{"formula": "cubic perovskite CsMgH3", "case": "carriers: holes", "xc": "PBEsol, with the gap widened to HSE06's", "electronic part of the relative permittivity after widening the bandgap to that of HSE06": 3.9, "static relative permittivity εr with the bandgap opened to match HSE06": 11.8}